According to r²SCAN, Sr2NiAuAs2 [P-6m2] has an EFG Vzz (Sr) of -1.73 ×10²¹ V/m², a (Vxx − Vyy)/Vzz at the Sr site of 0.00, an abs(CQ) for Sr of 12.8 MHz, a highest ν_NQR(Sr) of 2.13 MHz, an EFG Vzz (Ni) of -1.31 ×10²¹ V/m² and a (Vxx − Vyy)/Vzz at the Ni site of 0.00.
At the r2SCAN+rVV10 level, CsBS2 [R-3c, rhombohedral] shows an EFG Vzz (Cs) of 1.59 ×10²¹ V/m², a (Vxx − Vyy)/Vzz at the Cs site of 0.80, an abs(CQ) for Cs of 0.132 MHz, a highest ν_NQR(Cs) of 0.026 MHz, an EFG Vzz (B) of 2.35 ×10²¹ V/m² and a (Vxx − Vyy)/Vzz at the B site of 0.39.
At the r2SCAN+U level, Sr3Ni2O6 [R-3c] shows an EFG Vzz (Sr) of -7.34 ×10²¹ V/m², a (Vxx − Vyy)/Vzz at the Sr site of 0.62, an abs(CQ) for Sr of 54.1 MHz, a highest ν_NQR(Sr) of 8.74 MHz, an EFG Vzz (O) of 10.3 ×10²¹ V/m² and a (Vxx − Vyy)/Vzz at the O site of 0.52.
At the r2SCAN+U+rVV10 level, NiMnI4 [R-3m] shows an EFG Vzz (Ni) of 0.21 ×10²¹ V/m², a (Vxx − Vyy)/Vzz at the Ni site of 0.00, an abs(CQ) for Ni of 0.806 MHz, a highest ν_NQR(Ni) of 0.403 MHz, an EFG Vzz (Mn) of -0.50 ×10²¹ V/m² and a (Vxx − Vyy)/Vzz at the Mn site of 0.00.
According to r²SCAN, W2Co3P [P63/mmc] has an EFG Vzz (P) of -3.79 ×10²¹ V/m² and a (Vxx − Vyy)/Vzz at the P site of 0.00.
According to r2SCAN+U, CaCu3Ga2Ru2O12 [C2/m, monoclinic] has an EFG Vzz (Ca) of -0.73 ×10²¹ V/m², a (Vxx − Vyy)/Vzz at the Ca site of 0.92, an abs(CQ) for Ca of 0.720 MHz, a highest ν_NQR(Ca) of 0.140 MHz, an EFG Vzz (Ga) of -4.96 ×10²¹ V/m² and a (Vxx − Vyy)/Vzz at the Ga site of 0.23.
According to r²SCAN, Sc2NiCu [P4/mmm, tetragonal] has an EFG Vzz (Sc) of 0.34 ×10²¹ V/m², a (Vxx − Vyy)/Vzz at the Sc site of 0.99, an abs(CQ) for Sc of 1.83 MHz, a highest ν_NQR(Sc) of 0.352 MHz, an EFG Vzz (Ni) of 0.19 ×10²¹ V/m² and a (Vxx − Vyy)/Vzz at the Ni site of 0.00.
At the r2SCAN+U level, EuCrF5 [P21/c, monoclinic] shows an EFG Vzz (Cr) of 0.25 ×10²¹ V/m², a (Vxx − Vyy)/Vzz at the Cr site of 0.48, an abs(CQ) for Cr of 0.890 MHz and a highest ν_NQR(Cr) of 0.462 MHz.
According to r²SCAN, Sr3AgSbO6 [R-3c, rhombohedral] has an EFG Vzz (Sb) of 1.49 ×10²¹ V/m², a (Vxx − Vyy)/Vzz at the Sb site of 0.00, an abs(CQ) for Sb of 19.6 MHz, a highest ν_NQR(Sb) of 5.89 MHz, an EFG Vzz (O) of 6.65 ×10²¹ V/m² and a (Vxx − Vyy)/Vzz at the O site of 0.48.
According to r2SCAN+rVV10, ZnN2H4Te [P21, monoclinic] has an EFG Vzz (Zn) of -1.27 ×10²¹ V/m², a (Vxx − Vyy)/Vzz at the Zn site of 0.30, an abs(CQ) for Zn of 3.76 MHz, a highest ν_NQR(Zn) of 1.11 MHz, an EFG Vzz (Te) of -13.1 ×10²¹ V/m² and a (Vxx − Vyy)/Vzz at the Te site of 0.13.
According to r²SCAN, K3Y(BO3)2 [P-3m1, trigonal] has an EFG Vzz (Y) of 0.194 ×10²¹ V/m², a (Vxx − Vyy)/Vzz at the Y site of 0.00, an EFG Vzz (B) of 2.69 ×10²¹ V/m², a (Vxx − Vyy)/Vzz at the B site of 0.00, an abs(CQ) for B of 2.64 MHz and a highest ν_NQR(B) of 1.32 MHz.
According to r²SCAN, Ca3YZr2As6 [C2/m] has an EFG Vzz (Y) of -0.82 ×10²¹ V/m², a (Vxx − Vyy)/Vzz at the Y site of 0.02, an EFG Vzz (Zr) of -1.21 ×10²¹ V/m², a (Vxx − Vyy)/Vzz at the Zr site of 0.03, an abs(CQ) for Zr of 5.14 MHz and a highest ν_NQR(Zr) of 1.54 MHz.
According to r2SCAN+rVV10, Nb2SeS3 [R-3m] has an EFG Vzz (Se) of -3.44 ×10²¹ V/m², a (Vxx − Vyy)/Vzz at the Se site of 0.00, an EFG Vzz (S) of -1.64 ×10²¹ V/m², a (Vxx − Vyy)/Vzz at the S site of 0.48, an abs(CQ) for S of 2.76 MHz and a highest ν_NQR(S) of 1.43 MHz.
At the r2SCAN+rVV10 level, KTlSnBr6 [P-31c, trigonal] shows an EFG Vzz (Sn) of 0.044 ×10²¹ V/m², a (Vxx − Vyy)/Vzz at the Sn site of 0.00, an EFG Vzz (Br) of 39.2 ×10²¹ V/m², a (Vxx − Vyy)/Vzz at the Br site of 0.18, an abs(CQ) for Br of 293 MHz and a highest ν_NQR(Br) of 147 MHz.
According to r²SCAN, lutetium sesquioxide (Lu2O3) [Ia-3, cubic] has an EFG Vzz (O) of 1.51 ×10²¹ V/m², a (Vxx − Vyy)/Vzz at the O site of 0.40, an abs(CQ) for O of 0.932 MHz and a highest ν_NQR(O) of 0.271 MHz.
According to r²SCAN, MnRh4In3 [P4/mmm, tetragonal] has an EFG Vzz (Mn) of -0.24 ×10²¹ V/m², a (Vxx − Vyy)/Vzz at the Mn site of 0.00, an abs(CQ) for Mn of 1.91 MHz, a highest ν_NQR(Mn) of 0.572 MHz, an EFG Vzz (Rh) of -0.68 ×10²¹ V/m² and a (Vxx − Vyy)/Vzz at the Rh site of 0.63.
At the r2SCAN+rVV10 level, Rb2PtSe2 [Immm, orthorhombic] shows an EFG Vzz (Rb) of 3.80 ×10²¹ V/m², a (Vxx − Vyy)/Vzz at the Rb site of 0.76, an abs(CQ) for Rb of 12.3 MHz, a highest ν_NQR(Rb) of 6.71 MHz, an EFG Vzz (Se) of -23.6 ×10²¹ V/m² and a (Vxx − Vyy)/Vzz at the Se site of 0.44.
At the r²SCAN level, Ba3Cu4Si2 [C2/m, monoclinic] shows an EFG Vzz (Si) of 0.88 ×10²¹ V/m² and a (Vxx − Vyy)/Vzz at the Si site of 0.23.
According to r²SCAN, BaCaSi [P4/nmm, tetragonal] has an EFG Vzz (Ba) of 3.34 ×10²¹ V/m², a (Vxx − Vyy)/Vzz at the Ba site of 0.00, an abs(CQ) for Ba of 19.0 MHz, a highest ν_NQR(Ba) of 9.52 MHz, an EFG Vzz (Ca) of 0.79 ×10²¹ V/m² and a (Vxx − Vyy)/Vzz at the Ca site of 0.00.
According to r²SCAN, Ni3Rh3Zn [R-3] has an EFG Vzz (Zn) of 0.77 ×10²¹ V/m², a (Vxx − Vyy)/Vzz at the Zn site of 0.00, an abs(CQ) for Zn of 2.26 MHz and a highest ν_NQR(Zn) of 0.677 MHz.
At the r²SCAN level, Mg7Rh2In2 [Immm, orthorhombic] shows an EFG Vzz (Rh) of -1.38 ×10²¹ V/m², a (Vxx − Vyy)/Vzz at the Rh site of 0.14, an EFG Vzz (In) of -7.30 ×10²¹ V/m², a (Vxx − Vyy)/Vzz at the In site of 0.32, an abs(CQ) for In of 136 MHz and a highest ν_NQR(In) of 22.5 MHz.
According to r²SCAN, Sr2CoRhIn4 [Amm2] has an EFG Vzz (Co) of 2.67 ×10²¹ V/m², a (Vxx − Vyy)/Vzz at the Co site of 0.20, an abs(CQ) for Co of 27.2 MHz, a highest ν_NQR(Co) of 5.80 MHz, an EFG Vzz (Rh) of 4.07 ×10²¹ V/m² and a (Vxx − Vyy)/Vzz at the Rh site of 0.23.
At the r²SCAN level, Mg4In5Sn2 [P2/m, monoclinic] shows an EFG Vzz (Sn) of 8.31 ×10²¹ V/m² and a (Vxx − Vyy)/Vzz at the Sn site of 0.38.
According to r²SCAN, Hf2RuSi2 [C2/m] has an EFG Vzz (Ru) of 4.56 ×10²¹ V/m², a (Vxx − Vyy)/Vzz at the Ru site of 0.10, an abs(CQ) for Ru of 50.7 MHz and a highest ν_NQR(Ru) of 15.2 MHz.
At the r2SCAN+U level, FeAlIrO6 [P-31c, trigonal] shows an EFG Vzz (O) of 7.30 ×10²¹ V/m², a (Vxx − Vyy)/Vzz at the O site of 0.50, an abs(CQ) for O of 4.52 MHz and a highest ν_NQR(O) of 1.30 MHz.
According to r2SCAN+U, Tl2UCl6 [P21/c] has an EFG Vzz (Tl) of -2.08 ×10²¹ V/m² and a (Vxx − Vyy)/Vzz at the Tl site of 0.65.
According to r2SCAN+rVV10, Tl2ThBr6 [P21/c, monoclinic] has an EFG Vzz (Tl) of -3.46 ×10²¹ V/m², a (Vxx − Vyy)/Vzz at the Tl site of 0.38, an EFG Vzz (Th) of -3.92 ×10²¹ V/m², a (Vxx − Vyy)/Vzz at the Th site of 0.98, an abs(CQ) for Th of 295 MHz and a highest ν_NQR(Th) of 78.2 MHz.
According to r²SCAN, Rh2HfSn [I4/mmm] has an EFG Vzz (Sn) of 3.13 ×10²¹ V/m² and a (Vxx − Vyy)/Vzz at the Sn site of 0.00.
At the r2SCAN+rVV10 level, Cs3WS4 [Pnma] shows an EFG Vzz (W) of -14.1 ×10²¹ V/m² and a (Vxx − Vyy)/Vzz at the W site of 0.20.
According to r2SCAN+U, SrCaMnGaO5 [C2, monoclinic] has an EFG Vzz (Sr) of -2.99 ×10²¹ V/m², a (Vxx − Vyy)/Vzz at the Sr site of 0.97, an abs(CQ) for Sr of 22.0 MHz, a highest ν_NQR(Sr) of 3.38 MHz, an EFG Vzz (Ca) of 1.71 ×10²¹ V/m² and a (Vxx − Vyy)/Vzz at the Ca site of 0.82.
At the r²SCAN level, Cu6OF11 [P1, triclinic] shows an EFG Vzz (O) of -16.9 ×10²¹ V/m², a (Vxx − Vyy)/Vzz at the O site of 0.69, an abs(CQ) for O of 10.5 MHz and a highest ν_NQR(O) of 2.91 MHz.
According to r²SCAN, Sr2RhCu3Ge4 [P-4m2, tetragonal] has an EFG Vzz (Sr) of -0.82 ×10²¹ V/m², a (Vxx − Vyy)/Vzz at the Sr site of 0.15, an abs(CQ) for Sr of 6.03 MHz and a highest ν_NQR(Sr) of 1.00 MHz.